When Hf2CoIrBi2 (Pm, #6) is calculated with r²SCAN shifted to the HSE06 gap + SOC, the refractive index at 589 nm (at 28° from a) is 5.11, the refractive index at 589 nm (along b) is 5.11 and the refractive index at 589 nm (at 38° from c) is 5.19.

When ordered Cd0.5Zn0.5Se (Pnma, #62) is calculated with r²SCAN+rVV10 shifted to the HSE06 gap, the refractive index at 589 nm (along a) is 2.85, the refractive index at 589 nm (along b) is 2.99 and the refractive index at 589 nm (along c) is 2.94.

We ran r²SCAN+rVV10 shifted to the HSE06 gap on NaHg2Cl5 (P1) and found that its refractive index at 589 nm (at 39° from c) is 1.77, its refractive index at 589 nm (at 29° from a) is 1.82 and its refractive index at 589 nm (at 50° from b) is 1.99.

When VI3 (C2/c, #15) is calculated with r²SCAN+U+rVV10 shifted to the HSE06 gap, the refractive index at 589 nm (at 24° from a) is 2.50, the refractive index at 589 nm (along b) is 2.66 and the refractive index at 589 nm (at 25° from c) is 2.87.